DFT results

* Ti3MoCN (Imm2, orthorhombic): GGA-PBEsol cell volume (12 atoms) 150.3 Å³
* Li2TlAsBr6 (R-3, rhombohedral): HSE cell volume (hexagonal axes) 944.9 Å³, number of formula units Z 3, volume per atom 31.50 Å³
* RbK2Hg3 (Cmcm, orthorhombic): r2SCAN+rVV10 cell volume (Z = 4) 929.0 Å³
* SnGe (P63mc): LDA cell volume 110.5 Å³, number of atoms in the cell 4
* elpasolite Cs2NaYF6 (Fm-3m, cubic): r²SCAN cell volume (Z = 4) 734.8 Å³, volume per atom 18.37 Å³
* Au4Ag (Immm, orthorhombic): GGA-PBE cell volume (10 atoms) 178.8 Å³
* Ir2AgCuAl12 (P3m1, trigonal): GGA-PBEsol cell volume (16 atoms) 258.4 Å³
* Ni3Mn2O6 (C2): r2SCAN+U cell volume 222.9 Å³, number of formula units Z 2, volume per atom 10.13 Å³
* Hf3RuRh2 (P4/mmm): r²SCAN cell volume (Z = 1) 103.1 Å³, volume per atom 17.19 Å³
* AgAlSiSe4 (I-4, tetragonal): r²SCAN cell volume (14 atoms) 357.6 Å³, volume per atom 25.54 Å³
* Fe4Co6Ni5Pd (P1, triclinic): MACE-MPA-0 (machine-learned potential) cell volume 185.2 Å³, number of formula units Z 1, volume per atom 11.57 Å³
* BaHgSbH (P3m1, trigonal): r2SCAN+rVV10 cell volume (4 atoms) 101.7 Å³